First-principles data

Mg₄Zr in I4/mmm
functional: r²SCAN
ω_p: 4.73 eV
rms Fermi velocity ⟨v_F²⟩^(1/2): 6.26 ×10⁵ m/s
interconnect figure of merit ρλ: 14.6 ×10⁻¹⁶ Ω m²
smallest principal plasma frequency: 3.23 eV
ħω_p (max): 5.32 eV
best-axis ρλ: 11.8 ×10⁻¹⁶ Ω m²